Simulation summary

TbScGe (I4/mmm) by r²SCAN => unscreened Drude plasma frequency ħω_p 2.27 eV, lowest bare plasma energy over all polarisations 1.53 eV, lowest plasmon energy 14.70 eV, solar absorptance of an opaque sample 54 %, T_lum (film thickness 10 nm) 27 %, hyperbolic bandwidth 0.00 eV
SrMg4Ga2 (Cmmm) by r²SCAN => unscreened Drude plasma frequency ħω_p 5.53 eV, lowest bare plasma energy over all polarisations 5.05 eV, lowest plasmon energy 11.71 eV, −ε′/ε″ (633 nm) 0.52, solar absorptance of an opaque sample 32 %, T_lum (film thickness 10 nm) 23 %